Simulation summary

InAl3N2P2 (Cm, no. 8) | r²SCAN | cell volume 254.3 Å³ | number of atoms in the cell 16 | volume per atom 15.89 Å³
BaLaAs (Fmmm, no. 69) | WC | cell volume (24 atoms) 778.5 Å³ | volume per atom 32.44 Å³
tungsten trioxide (WO3) (P-42_1m, no. 113) | PET-MAD-S 1.6 (machine-learned potential) | cell volume 222.7 Å³ | number of atoms in the cell 16 | volume per atom 13.92 Å³
InAl4N5 (I-4) | r²SCAN | cell volume (20 atoms) 225.8 Å³ | volume per atom 11.29 Å³
Ag16Cu8AuO4(PO4)7 (P1, no. 1) | r²SCAN | cell volume 833.9 Å³ | number of atoms in the cell 64
CaSn (Cmcm) | PET-OMat-S (machine-learned potential) | cell volume (Z = 4) 246.4 Å³ | volume per atom 30.80 Å³
Gd3AlN (Pm-3m, no. 221) | r²SCAN | cell volume 112.8 Å³ | number of formula units Z 1
Eu4Cu2S5 (P-3m1, no. 164) | PBE | cell volume (Z = 1) 240.1 Å³
Ga2Al3P2As3 (R3m, no. 160) | GFN1-xTB (tight binding) | cell volume (hexagonal axes) 664.3 Å³ | number of formula units Z 3 | volume per atom 22.14 Å³
MgCdZn2Se2S2 (C2) | HISS | cell volume (16 atoms) 370.9 Å³
TiSnPtSe6 (P3m1) | rev-vdW-DF2 | cell volume 207.3 Å³ | number of formula units Z 1 | volume per atom 23.03 Å³
Zr3MoRu2 (P4/mmm, no. 123) | PET-OMAD-S (machine-learned potential) | cell volume 103.2 Å³ | number of atoms in the cell 6